WC gives tetragonal AgAl2In3Se8 in P-4, No. 81 a theoretical band gap of 0.4 eV.